Simulation summary

| formula | space group | method | molar heat capacity Cp at 300 K using a machine-learning force field [J/(mol K)] |
|---|---|---|---|
| PaRhPb | #216 | PET-MAD, quasi-harmonic to first order, at constant pressure, on a structure that the potential relaxed and DFT didn't | 75.0 |